Cu<sub>4</sub>ZnCdSi<sub>2</sub>S<sub>4</sub>Se<sub>4</sub> [P1], +1% uniaxial strain parallel to [010]
functional: HSE06
computed bandgap: 1.98 eV